Computed values

According to phonons at Γ and the response to a field (r²SCAN+rVV10), tetragonal ordered In0.5Al0.5Sb in I-42d (temperature: 600, bands: hse06, carriers: holes, doping: 19) has a static dielectric constant used in AMSET of 13.8 and an effective polar optical phonon energy of 24 meV.

According to phonons at Γ and the response to a field (r²SCAN+rVV10), orthorhombic Sn3Te2Se in Pnma (temperature: 900, bands: hse06, carriers: electrons, doping: 19) has a static dielectric constant used in AMSET of 36.3 and an effective polar optical phonon energy of 17 meV.

According to phonons at Γ and the response to a field (r²SCAN), wurtsalt ZnZrN2 in P3m1 has a static dielectric constant used in AMSET of 36.6 and an effective polar optical phonon energy of 77 meV.

At the phonons at Γ and the response to a field (r²SCAN+rVV10) level, monoclinic PdS2 in P21/c (temperature: 600, bands: hse06, carriers: electrons, doping: 19) shows a static dielectric constant used in AMSET of 12.1 and an effective polar optical phonon energy of 26 meV.